DFT results

compound, space group, system, theory, result
LiH2C5O4, P-1, at 300 K, DFT-r2SCAN, median speed of the phonons responsible for heat conduction along the easiest heat-flow direction 2.1 km s⁻¹
MnRh2Te2Se2, C2/m, at T = 300 K, DFT-r2SCAN, "median speed of the phonons responsible for heat conduction along the easiest heat-flow direction 1.6 km s⁻¹; median phonon lifetime (heat-carrying modes, κ_max direction) 6.8 ps"
MgGa2Te4, I-42m, at T = 600 K, r²SCAN+rVV10, "median speed of the phonons responsible for heat conduction along the easiest heat-flow direction 1.4 km s⁻¹; median phonon lifetime (heat-carrying modes, κ_max direction) 13 ps"
SrPt(BO3)2, R-3, at T = 600 K, DFT-r2SCAN, "median phonon group velocity (heat-carrying modes, minimum-κ direction) 2.0 km s⁻¹; median phonon lifetime (heat-carrying modes, minimum-κ direction) 9.5 ps"